LiCuIn2Te2Se2 in Fmm2, #42
functional: SCAN
remark: doubtful: it includes the strain energy of another functional's geometry
energy of mixing from LiCuIn2Te4 and LiCuIn2Se4 in the I-42m structure: 15.91 meV/atom